GaB<sub>2</sub>P<sub>3</sub> [Imm2]; SevenNet-l3i5 (machine-learned potential); unit-cell volume (Z = 2) 165.3 Å³
gray arsenic; rev-vdW-DF2; volume of the conventional unit cell (hexagonal axes) 133.3 Å³; number of atoms in the cell 6